NdB$_{3}$O$_{6}$ (C2/c)
functional: r2SCAN
remark: 4f levels left out
calculated derivative of the smallest direct gap with respect to ln V: -5.88 eV
bulk modulus B: 127 GPa

monoclinic GeP
functional: r2SCAN+rVV10
calculated derivative of the smallest direct gap with respect to ln V: 6.02 eV
bulk modulus B: 19.4 GPa